Calculated properties

Calculations on Zn2SiGeP4 in No. 82 with revPBE yield a volume of the conventional unit cell of 325.5 Å³ and a number of formula units Z of 2.
Calculations on Nb2I7Cl in No. 9 with r2SCAN+D4 yield a volume of the conventional unit cell of 1456 Å³, a number of formula units Z of 4 and a volume per atom of 36.39 Å³.
Calculations on In2Ga2P3As in No. 6 with DFT (PBEsol) yield a volume of the conventional unit cell of 186.1 Å³, a number of atoms in the cell of 8 and a volume per atom of 23.27 Å³.
Calculations on MnP-type PtSi with PET-OMAD-S (machine-learned potential) yield a volume of the conventional unit cell of 118.9 Å³, a number of formula units Z of 4 and a volume per atom of 14.87 Å³.
Calculations on Zr2CN in No. 123 with r2SCAN meta-GGA yield a volume of the conventional unit cell (Z = 1) of 50.22 Å³.
With HSE06 hybrid DFT, we obtain for NiPbF6 in R-3 a volume of the conventional unit cell (hexagonal axes) of 346.8 Å³ and a number of atoms in the cell of 24.
Calculations on V2H in No. 21 with r2SCAN meta-GGA yield a volume of the conventional unit cell of 58.08 Å³, a number of formula units Z of 2 and a volume per atom of 9.680 Å³.
Calculations on AgH4YO4 in No. 10 with PBE+D3(BJ) yield a volume of the conventional unit cell of 106.1 Å³ and a number of formula units Z of 1.